DFT results

WC-type MoP by PBEsol -> unit cell volume 28.21 Å³, number of formula units Z 1